Simulation summary

Nb-Ir-Zn compound Nb₂IrZn (Pmmm)
functional: r2SCAN
formation energy relative to the convex hull: 73 meV per atom
cohesive energy: 5.74 eV atom⁻¹
DOS at the Fermi level: 0.55 per eV per atom
unrenormalized Sommerfeld coefficient γ_0: 5.20 mJ/(mol K²)
calculated density: 11.65 g/cc
spin-orbit-corrected formation energy per atom: -0.370 eV atom⁻¹

LuAsO4 (I41/amd)
functional: PET-OMAD-S (machine-learned potential)
mean linear expansion coefficient α at 300 K: -0.568 ppm/°C
average Grüneisen parameter at 300 K: -0.081
C_p at 300 K: 114.84 J/(mol K)
entropy S at T = 298.15 K: 133.26 J/(mol K)

zirconium tin sulfide (ZrSnS₂) (P6₃/mmc)
functional: r2SCAN
formation energy relative to the convex hull: 132 meV per atom
cohesive energy: 4.93 eV atom⁻¹
DOS at the Fermi level: 0.34 per eV per atom
unrenormalized Sommerfeld coefficient γ_0: 3.20 mJ/(mol K²)
calculated density: 4.81 g/cc
spin-orbit-corrected formation energy per atom: -1.209 eV atom⁻¹

Sc-Pt-Pd-Zn compound ScPtPdZn (I4̄m2)
functional: PBEsol+DMFT
electronic heat capacity coefficient: 3.696 mJ/(mol K²)

aluminum iridium oxide (AlIrO₃) (P6₃/mmc)
functional: PET-MAD, harmonic, at constant volume, on a structure that the potential relaxed and DFT didn't
constant-volume heat capacity C_V at 298 K (MLIP, harmonic approximation): 85.0 J/(mol K)

Co-Ag-Sn compound Co₂AgSn₄ (R3̄m)
functional: r2SCAN
formation energy relative to the convex hull: 87 meV per atom
cohesive energy: 3.54 eV atom⁻¹
DOS at the Fermi level: 0.50 per eV per atom
unrenormalized Sommerfeld coefficient γ_0: 8.19 mJ/(mol K²)
calculated density: 8.50 g/cc
spin-orbit-corrected formation energy per atom: 0.089 eV atom⁻¹

SrAgP (P-6m2)
functional: r2SCAN
formation energy relative to the convex hull: 45 meV per atom
cohesive energy: 3.53 eV atom⁻¹
DOS at the Fermi level: 0.10 per eV per atom
unrenormalized Sommerfeld coefficient γ_0: 0.69 mJ/(mol K²)
calculated density: 5.31 g/cc

LiMoOsAl (F-43m)
functional: r2SCAN
formation energy relative to the convex hull: 0.0 meV per atom
cohesive energy: 5.07 eV atom⁻¹
DOS at the Fermi level: 0.07 per eV per atom
unrenormalized Sommerfeld coefficient γ_0: 0.68 mJ/(mol K²)
calculated density: 9.66 g/cc
spin-orbit-corrected formation energy per atom: -0.333 eV atom⁻¹

calcium silver copper sulfide (Ca₂AgCuS₄) (C2/m)
functional: PBEsol+DMFT
electronic heat capacity coefficient: 0.672 mJ/(mol K²)

Ca-Ru-Al compound Ca₂RuAl₃ (P6₃/mmc)
functional: r2SCAN
formation energy relative to the convex hull: 48 meV per atom
cohesive energy: 3.98 eV atom⁻¹
DOS at the Fermi level: 0.62 per eV per atom
unrenormalized Sommerfeld coefficient γ_0: 8.82 mJ/(mol K²)
calculated density: 3.66 g/cc

barium silver vanadium sulfide (BaAg₂VS₄) (I222)
functional: r2SCAN
50 K vibrational entropy: 60.0 J/(mol K)
100 K vibrational entropy: 134.4 J/(mol K)
200 K vibrational entropy: 240.8 J/(mol K)
298 K vibrational entropy: 312.0 J/(mol K)
600 K vibrational entropy: 445.6 J/(mol K)
1000 K vibrational entropy: 546.4 J/(mol K)

Mg-Au-Zn compound Mg₄AuZn (I422)
functional: r2SCAN
formation energy relative to the convex hull: 47 meV per atom
cohesive energy: 2.24 eV atom⁻¹
DOS at the Fermi level: 0.30 per eV per atom
unrenormalized Sommerfeld coefficient γ_0: 4.32 mJ/(mol K²)
calculated density: 5.09 g/cc
spin-orbit-corrected formation energy per atom: -0.294 eV atom⁻¹

Ru
functional: PBEsol+DMFT
electronic heat capacity coefficient: 2.218 mJ/(mol K²)
experiment: Sommerfeld coefficient = 2.8 mJ/(mol K²) (A3)

Zr-Mn-Ir compound Zr₂MnIr₃ (R3̄m)
functional: r2SCAN
formation energy relative to the convex hull: 46 meV per atom
cohesive energy: 6.79 eV atom⁻¹
DOS at the Fermi level: 0.82 per eV per atom
unrenormalized Sommerfeld coefficient γ_0: 11.64 mJ/(mol K²)
calculated density: 13.66 g/cc
spin-orbit-corrected formation energy per atom: -0.807 eV atom⁻¹

iron aluminum boride (Fe₂₁Al₂B₆) (Fm3̄m)
functional: r2SCAN
formation energy relative to the convex hull: 44 meV per atom
cohesive energy: 5.07 eV atom⁻¹
DOS at the Fermi level: 0.60 per eV per atom
unrenormalized Sommerfeld coefficient γ_0: 40.9 mJ/(mol K²)
calculated density: 7.05 g/cc

strontium magnesium antimonide (Sr₂Mg₂Sb₃) (C2/m)
functional: r²SCAN+rVV10
heat capacity at constant volume (50 K): 72.8 J/(mol K)
heat capacity at constant volume (100 K): 127.4 J/(mol K)
heat capacity at constant volume (200 K): 158.9 J/(mol K)
heat capacity at constant volume (298 K): 167.3 J/(mol K)
heat capacity at constant volume (600 K): 172.9 J/(mol K)
heat capacity at constant volume (1000 K): 173.6 J/(mol K)